First-principles data

HSE06 gives the (110) surface of Bi12TiO20 (I23) (ending in half a plane of Bi over 3 O, from the bulk band edges) a surface electron affinity of 2.58 eV.

r2SCAN+U predicts that the (0001) surface of Na14Mn2O9 (P-3) (ending in 3 Na over 3 O, from the bulk band edges) has a surface electron affinity of 1.08 eV.

HSE06 gives the (10-10) surface of Ba2CrNbO6 (P63/mmc) (ending in 2 O over half a plane of Ba2Cr4O2 and 4 O, from the bulk band edges) a surface electron affinity of 2.07 eV.

r2SCAN+rVV10 predicts that the (101) orthorhombic AgAlTeSe surface (No. 24) (top layer Te, then Al, from the bulk band edges) has a surface electron affinity of 4.18 eV.

HSE06 gives the (110) tetragonal silver gallium disulfide surface (top layer S, then AgGa, from the bulk band edges) a surface electron affinity of 4.29 eV.

r2SCAN+rVV10 gives the (010) surface of Ba2FeSbS5 (Pnma) (ending in Ba over S, from the bulk band edges) a surface electron affinity of 2.25 eV.

HSE06 gives the (011) orthorhombic LaY2TaO7 surface (No. 63) (top layer O, then 2 O, from the bulk band edges) a surface electron affinity of 1.73 eV.

LDA predicts that the (10-10) surface of SrZnO2 (P3121) (16.3 Å film) has a surface electron affinity of 1.88 eV.

r2SCAN+rVV10 predicts that the (0001) rhombohedral hafnium(IV) sulfide surface (No. 166) (top layer S, then Hf, from the bulk band edges) has a surface electron affinity of 5.33 eV.

r2SCAN+U gives the (1-11) surface of angelellite (Fe4O3(AsO4)2) (P-1) (ending in O over FeO, from the bulk band edges) a surface electron affinity of 5.52 eV.

HSE06 gives the (11-1) monoclinic ordered CdGeAs1.5P0.5 surface (No. 5) (top layer P, then CdGe, from the bulk band edges) a surface electron affinity of 4.37 eV.

HSE06 predicts that the (10-2) monoclinic BaCuSi2P3 surface (No. 11) (top layer BaCu, then Si2P, from the bulk band edges) has a surface electron affinity of 2.95 eV.

HSE06 gives the (110) orthorhombic Ag2SiS3 surface (No. 36) (top layer 2 S, then Si, from the bulk band edges) a surface electron affinity of 4.00 eV.

SCAN+rVV10 predicts that the (11-20) rhombohedral SrLaAsS surface (No. 160) (4.3 Å film) has a surface electron affinity of 2.16 eV.

r2SCAN+U predicts that the (11-23) rhombohedral Na2Mn3Cl8 surface (No. 166) (top layer 0.5 Cl (out of 2 Cl), then half a layer of Mn, 1.5 Cl (out of 2 Cl) and Cl, from the bulk band edges) has a surface electron affinity of 2.90 eV.

HSE06 predicts that the (010) surface of MgB7 (Imma) (ending in 2 Mg over B, from the bulk band edges) has a surface electron affinity of 2.43 eV.

r2SCAN+rVV10 gives the (100) spinel CdSc2Se4 surface (top layer half a layer of Cd, then 2 Se, from the bulk band edges) a surface electron affinity of 5.03 eV.

r2SCAN predicts that the (11-20) wurtzite aluminium arsenide surface (No. 186) (14.0 Å film) has a surface electron affinity of 3.81 eV. In experiments on AlAs (F-43m), the surface electron affinity is 3.5 eV (approximate value).

rev-vdW-DF2 gives an ultrathin sheet of monoclinic HfS2Br2 (No. 12) (2 layers) a surface electron affinity of 4.50 eV.

r2SCAN+rVV10 gives the (11-20) rhombohedral CdGaSbS surface (No. 160) (top layer CdGaSbS, then CdGaSbS, from the bulk band edges) a surface electron affinity of 4.34 eV.

r2SCAN gives the (100) monoclinic Na3VBr6 surface (No. 5) (13.4 Å film) a surface electron affinity of 5.69 eV.

r2SCAN predicts that the (110) monoclinic FeCr2Se4 surface (No. 12) (top layer Se, then Cr, from the bulk band edges) has a surface electron affinity of 4.97 eV.

HSE06 predicts that the (021) surface of GaP2O6F (C2/c) (ending in O over PO2F, from the bulk band edges) has a surface electron affinity of 3.81 eV.

HSE06 predicts that the (001) triclinic CaCrP2O7 surface (No. 2) (top layer CaO, then O, from the bulk band edges) has a surface electron affinity of 1.88 eV.

HSE06 predicts that the (101) triclinic BiAuCl6 surface (No. 2) (top layer Cl (out of 4 Cl), then Cl, Cl, 3 Cl (out of 4 Cl) and Cl, from the bulk band edges) has a surface electron affinity of 6.15 eV.

r2SCAN+U gives the (110) thortveitite-type nickel diarsenate surface (top layer 2 O, then Ni, from the bulk band edges) a surface electron affinity of 4.60 eV.

r2SCAN+U gives the (010) monoclinic Sr2SnVO6 surface (No. 14) (top layer O, then O and Sr2SnVO2, from the bulk band edges) a surface electron affinity of 4.25 eV.

r2SCAN predicts that the (001) monoclinic SrAg2GeF8 surface (No. 10) (top layer F, then 2 Ag, from the bulk band edges) has a surface electron affinity of 3.05 eV.

r2SCAN predicts that the (110) surface of RbAu (Pm-3m) (ending in RbAu over RbAu, from the bulk band edges) has a surface electron affinity of 2.75 eV.

HSE06 gives the (010) surface of BaTi8O16 (P-1) (ending in half a plane of Ba over 2 O, from the bulk band edges) a surface electron affinity of 2.67 eV.

r2SCAN+U predicts that the (110) monoclinic Sr3ZnCoO6 surface (No. 15) (top layer Sr, then O, from the bulk band edges) has a surface electron affinity of 2.47 eV.

r2SCAN+D3(BJ)-ATM predicts that the (001) monoclinic LiPoO2Br surface (No. 11) (14.3 Å film) has a surface electron affinity of 3.89 eV.